Calculated properties

Li4MnO3 (space group Cm)
functional: DFT-r2SCAN
volume of the conventional unit cell (16 atoms): 150.1 Å³

In₂GeSTe₂ (space group No. 107)
functional: DFT-r2SCAN
unit-cell volume (12 atoms): 322.4 Å³

In₂SeBrCl₃ (space group No. 42)
functional: DFT-HSE06
volume of the conventional unit cell (28 atoms): 939.2 Å³
volume per atom: 33.54 Å³

Pt₅Ta (space group No. 189)
functional: BEEF-vdW
unit-cell volume (Z = 1): 96.36 Å³

Hg2MnF6 (space group P-1)
functional: r²SCAN+U+rVV10
volume of the conventional unit cell: 133.7 Å³
number of formula units Z: 1
volume per atom: 14.86 Å³

Ti₂Hf₃B₈N (space group No. 187)
functional: DFT-r2SCAN
volume of the conventional unit cell: 134.4 Å³
number of formula units Z: 1
volume per atom: 9.600 Å³

TiO₂ (space group No. 62)
functional: Buckingham (force field)
conventional cell volume: 205.3 Å³
number of atoms in the cell: 12

RhCu4 (space group I4/m)
functional: AM05
volume of the conventional unit cell: 118.4 Å³
number of formula units Z: 2

Al₃GaBP₅ (space group No. 160)
functional: GFN1-xTB (tight binding)
cell volume V (hexagonal axes): 593.2 Å³
number of atoms in the cell: 30

InNbO4 (space group P-4m2)
functional: DFT-r2SCAN
unit cell volume (Z = 1): 67.37 Å³

GaBeCuSe₃ (space group No. 8)
functional: DFT-r2SCAN
unit-cell volume: 242.2 Å³
number of atoms in the cell: 12

CuAg₄ (space group No. 129)
functional: EAM (force field)
cell volume (Z = 2): 160.1 Å³

Pd₂TbGe₂ (space group No. 139)
functional: DFT-r2SCAN
cell volume (Z = 2): 181.9 Å³

CdPb3Se3Te (space group R3m)
functional: GFN1-xTB (tight binding)
unit cell volume (hexagonal axes): 688.0 Å³
number of formula units Z: 3

ZnMgLi₂K₂Te₄ (space group No. 8)
functional: DFT-PBEsol
unit cell volume: 593.3 Å³
number of formula units Z: 2
volume per atom: 29.67 Å³

Cu₃Ni₂Y₃ (space group No. 189)
functional: DFT-r2SCAN
volume of the conventional unit cell: 145.6 Å³
number of formula units Z: 1

Li2MoO4 (space group P-1)
functional: DFT-PBEsol
conventional cell volume: 188.0 Å³
number of formula units Z: 2

CuAgNaF₅ (space group No. 15)
functional: DFT-r2SCAN
conventional cell volume (32 atoms): 429.4 Å³

Mn5Si3-type Zr5Si3 (space group P63/mcm)
functional: DFT-PBE
cell volume V: 309.2 Å³
number of formula units Z: 2
volume per atom: 19.33 Å³

MnSnVO6 (space group Pbcn)
functional: r²SCAN+U+rVV10
unit cell volume: 759.6 Å³
number of atoms in the cell: 72

InPd₂Pt (space group No. 123)
functional: optB88-vdW
conventional cell volume (4 atoms): 66.74 Å³

In₂YCsI₄Br₂ (space group No. 1)
functional: DFT-PBEsol
unit cell volume: 443.2 Å³
number of formula units Z: 1

α-Sn
functional: DFT-r2SCAN
volume of the unit cell (8 atoms): 282.9 Å³

SnZnAgSc (space group No. 47)
functional: DFT-HSE06
unit-cell volume: 77.98 Å³
number of atoms in the cell: 4
volume per atom: 19.50 Å³

SnTi₄N₂O (space group No. 187)
functional: PET-OMat-S (machine-learned potential)
unit-cell volume (Z = 1): 97.10 Å³

Ti₃Y₄O₁₂ (space group No. 1)
functional: DFT-r2SCAN
unit-cell volume (Z = 1): 234.8 Å³
volume per atom: 12.36 Å³

SrWO4 (space group I41/amd)
functional: DFT-HSE06
cell volume (Z = 4): 411.2 Å³

MoAl (space group No. 141)
functional: DFT-r2SCAN
unit cell volume: 119.1 Å³
number of formula units Z: 4

GaMo₂C MAX phase
functional: DFT-PBEsol
cell volume V: 104.1 Å³
number of formula units Z: 2

ReMgSrBaO₆ (space group No. 216)
functional: PET-OMat-S (machine-learned potential)
volume of the unit cell: 527.9 Å³
number of formula units Z: 4

LaCoGeH (space group P4/nmm)
functional: DFT-r2SCAN
cell volume V (Z = 2): 131.8 Å³

HgGaBr4 (space group P-1)
functional: HSE06+D3(BJ)
unit cell volume: 365.1 Å³
number of formula units Z: 2